At the r2SCAN+rVV10 level, C$_{12}$H$_{12}$N$_6$O$_4$ (space group P-1) shows a second-order elastic constant C$_{24}$ of 3.6 GPa, a second-order elastic constant C$_{25}$ of 0.5 GPa, a second-order elastic constant C$_{26}$ of -2.7 GPa, a second-order elastic constant C$_{34}$ of 1.8 GPa, a second-order elastic constant C$_{35}$ of 6.6 GPa and a second-order elastic constant C$_{36}$ of -0.3 GPa.
At the PET-MAD-S 1.6 (machine-learned potential) level, Ir$_4$ZnGa$_3$ (space group P4/mmm) (remark: without LO-TO splitting) shows an ω$_{max}$(Γ) of 263 cm^-1.
According to hybrid DFT (HSE06), Cs2NaLaCl6 (space group C2/m) has a calculated minimum vertical gap between the valence and conduction bands of 6.55 eV and a calculated fundamental gap including spin–orbit effects of 6.49 eV.
According to r2SCAN+rVV10, the CaS(100)/BaSnO$_3$(100) interface, lattice match 3 has a work per unit area to separate the interface into two free surfaces of 0.893 J m-2, a minimum distance across the interface d$_{min}$ of 2.34 Å and an interface dipole potential step ΔV of -0.496 eV.
At the DFT (r2SCAN) level, La2Zn (space group Cmcm) shows an unscreened free-carrier plasma energy ħω_p of 3.00 eV, a minimum unscreened plasma energy over polarizations of 2.65 eV, a lowest plasmon energy ħω_pl of 11.24 eV, a LSPR quality factor −ε′/ε″ (λ = 633 nm) of 0.52, a solar absorptance of an opaque sample of 34 % and a VLT (10 nm film) of 21 %.
According to r2SCAN, with a whole hole, HfTa$_3$N$_6$ (space group P2$_1$/m) (element: N, hole: whole) has a first inflection point of the N K-edge with a full core hole of 396.8 eV, a N K-edge first-peak energy with a full core hole of 398.8 eV, an absorption cross-section at the first N K-edge peak with a full core hole of 1.044 Mb and a photon energy of the most intense N 1s NEXAFS resonance with a full core hole of 403.7 eV.
At the DFT (r2SCAN) level, BaCuSn2 (space group R-3m) shows an electrical resistivity at 300 K of 25.1 uOhm cm.
At the DFT (r2SCAN) level, ZrRh4Zn3 (space group P4/mmm) shows an interband ε$_2$ averaged over 800–2500 nm of 25.
At the r2SCAN+U level, Sr$_3$Ni$_2$O$_6$ (space group R-3c) (evaluated at temperature T = 300 K) shows a cubic-to-harmonic force ratio in percent at classical thermal displacements of 15, a 100 × τ$_{4ph}$⁻¹/τ$_{total}$⁻¹ for heat-carrying modes of 4 and a percent of lattice heat conduction due to interband phonon tunneling of 8.
At the r2SCAN with spin–orbit coupling level, Hf$_4$VFe$_5$ (space group P4/mmm) shows a μ₀M_spin of 0.19 T.
At the r2SCAN+rVV10 with HSE06 band edges level, Pnma Co2Si(101) on Pnma Sr2Sn(001) (remark: this method failed a lab check: a barrier's change between two metals on one substrate) shows a Schottky barrier Φ$_n$ of 0.602 eV and a Schottky barrier Φ$_p$ of -0.0743 eV.
At the DFT (PBEsol) level, MnZn$_3$Te$_2$Se$_2$ (space group Cmm2) (remark: not the ground state) shows a bulk modulus K of 32 GPa.
At the r2SCAN+U level, Mn3SiO4F2 (space group Pnma) (at 300 K) shows a phonon thermal conductivity along the a axis of 2.7 W/mK, a lattice thermal conductivity along the b axis of 3.2 W/mK and a lattice thermal conductivity along the c axis of 3.5 W/mK.
According to HSE06 with spin–orbit coupling, electrons in K4Be3O5 (space group C2/c) has a maximum power factor per unit relaxation time (PF/τ) at 300 K of 3.0 ×10¹⁰ W/(m K² s), a maximum power factor per unit relaxation time (PF/τ) at 600 K of 8.0 ×10¹⁰ W/(m K² s) and a maximum power factor per unit relaxation time (PF/τ) at 900 K of 15 ×10¹⁰ W/(m K² s).
According to DFT (LDA), Sn$_6$Se$_{11}$S (space group Cm) (remark: doubtful: it includes the strain energy of another functional's geometry) has a mixing energy relative to SnS$_2$ and SnSe$_2$ in the R-3m structure of 1.937 meV atom⁻¹.
At the r2SCAN, against HSE06's band edges level, the point defect Sn$_\text{V}$ in Mg$_3$V$_2$O$_8$ (space group Cmce) shows an acceptor level position above E$_v$ of 2.02 eV, a deepest defect energy level (above the VBM or below the CBM, whichever is closer) of 2.02 eV, a defect luminescence band maximum of 1.94 eV and a classical carrier capture barrier ΔE$_b$ of 0.95 eV.